crystal & space group & theory & result \\
\hline
BaCuSi & No. 194 & PBEsol & unit cell volume (6 atoms) 144.7 Å³ \\
Ta$_{4}$ReMo$_{2}$Ir & No. 47 & r2SCAN & cell volume V 130.8 Å³; number of atoms in the cell 8 \\
NiPd$_{3}$ & No. 129 & r2SCAN & volume of the conventional unit cell 111.2 Å³; number of atoms in the cell 8; volume per atom 13.90 Å³ \\
chalcopyrite CuGaS$_{2}$ & - & revTPSS & conventional cell volume 300.0 Å³; number of formula units Z 4 \\
ZnCoP2O7 & P1 & HISS & unit cell volume (11 atoms) 121.6 Å³ \\
NaCu$_{2}$O$_{3}$ & No. 65 & r2SCAN & conventional cell volume 140.8 Å³; number of atoms in the cell 12 \\
Cs$_{2}$I$_{6}$NaY & Fm$\bar{3}$m, #225 & HSE06+D3 & unit cell volume (40 atoms) 1731 Å³ \\
B2 YCu & - & r2SCAN & volume of the unit cell 41.53 Å³; number of formula units Z 1 \\
Mo2Fe3Ni4 & C2/m & SevenNet-l3i5 (machine-learned potential) & unit cell volume 215.9 Å³; number of formula units Z 2 \\
Sr$_{2}$MgAl$_{3}$ & No. 8 & r2SCAN & unit-cell volume (12 atoms) 322.5 Å³; volume per atom 26.88 Å³ \\
CaMg$_{6}$Y & No. 187 & PET-OMat-S (machine-learned potential) & cell volume 206.4 Å³; number of atoms in the cell 8; volume per atom 25.81 Å³ \\
RhPd$_{14}$Ga & No. 38 & r2SCAN & volume of the unit cell (Z = 2) 474.9 Å³ \\